Within r2SCAN, KIr2O3(OH) [#166] is found to have a volume of the unit cell (hexagonal axes) of 639.4 Å³ and a number of formula units Z of 6.
Within HSE06+D3(BJ), MoVS2Se2 [#187] is found to have a volume of the unit cell (6 atoms) of 105.4 Å³.
Within r2SCAN, BaGa2SnO6 [#123] is found to have a volume of the unit cell (Z = 1) of 116.2 Å³.
Within MACE-MPA-0 (machine-learned potential), AgInSO5 [#15] is found to have a volume of the unit cell (32 atoms) of 460.4 Å³.
Within revTPSS, B2 YRh [#221] is found to have a volume of the unit cell of 39.22 Å³ and a number of atoms in the cell of 2.
Cd2Zn3S4Se [#160] was studied in PBEsol, where its volume of the unit cell (hexagonal axes) equals 658.6 Å³ and its number of formula units Z equals 3.
Within r2SCAN, Mg2YSbO6 [#146] is found to have a volume of the unit cell (hexagonal axes, 30 atoms) of 349.4 Å³ and a volume per atom of 11.65 Å³.
Sc2Ru3Ni3C2 [#115] was studied in r2SCAN, where its volume of the unit cell (10 atoms) equals 123.7 Å³.
Within r2SCAN+rVV10, Y3Ag3SnSe8 [#166] is found to have a volume of the unit cell (hexagonal axes) of 1124 Å³ and a number of atoms in the cell of 45.
Within optB88-vdW, Cd2Hg2S3Te [#156] is found to have a volume of the unit cell of 229.7 Å³ and a number of atoms in the cell of 8.
Zr2Nb2AlGa [Imma] was studied in r2SCAN, where its volume of the unit cell equals 920.7 Å³ and its number of formula units Z equals 8.
Within HSE06, Ru2CO [#141] is found to have a volume of the unit cell of 165.9 Å³ and a number of formula units Z of 4.
Within SCAN, BaZnOTe [#186] is found to have a volume of the unit cell (Z = 2) of 205.6 Å³.
Ni2Pd4Cu3Sn3 [P3m1] was studied in r2SCAN, where its volume of the unit cell (Z = 1) equals 177.3 Å³ and its volume per atom equals 14.77 Å³.
Within BEEF-vdW, NbZr3C2N2 [#65] is found to have a volume of the unit cell (Z = 2) of 194.8 Å³.
Within r2SCAN, LiTlCd2FeS4 [#156] is found to have a volume of the unit cell (9 atoms) of 207.0 Å³.
KBaBi [P4/nmm] was studied in r2SCAN, where its volume of the unit cell (Z = 2) equals 310.7 Å³ and its volume per atom equals 51.78 Å³.
SnSi4 [R3m] was studied in r2SCAN, where its volume of the unit cell (hexagonal axes) equals 685.7 Å³ and its number of formula units Z equals 6.
V11FeB8 [#10] was studied in r2SCAN, where its volume of the unit cell (Z = 1) equals 193.6 Å³.
Within rMS-RPBEl, TiRuAl4 [Amm2] is found to have a volume of the unit cell (12 atoms) of 181.5 Å³.
Within Stillinger-Weber (force field), CdHgSTe [#25] is found to have a volume of the unit cell of 232.1 Å³ and a number of formula units Z of 2.
Within N12, MnPdCuGe2 [#119] is found to have a volume of the unit cell (10 atoms) of 149.4 Å³.
Within r2SCAN+U, Ruddlesden-Popper Sr3Fe2O6 is found to have a volume of the unit cell of 304.3 Å³ and a number of atoms in the cell of 22.
Within r2SCAN-L, chalcopyrite AgAlSe2 [#122] is found to have a volume of the unit cell (Z = 4) of 396.8 Å³.